{"compound": "Fe4CoGa2", "space_group": "R-3m", "method": "r2SCAN+SOC", "magnetic anisotropy constant [MJ/m³]": -0.87, "magnetic anisotropy energy [meV per magnetic atom]": -0.093, "spin magnetisation [T]": 1.57}
{"compound": "MgTaCoIr", "space_group": "F4̄3m, no. 216", "method": "r2SCAN+SOC", "magnetic anisotropy constant [MJ/m³]": -3.08, "magnetic anisotropy energy [meV per magnetic atom]": -1.1}